In2S2Se (R-3m); PET-MAD-S 1.6+D3(BJ) (machine-learned potential); unit-cell volume (hexagonal axes) 347.9 Å³; number of atoms in the cell 15
KSrZr2O6 (P4/mmm); SevenNet-0 (machine-learned potential); conventional cell volume 149.9 Å³; number of atoms in the cell 10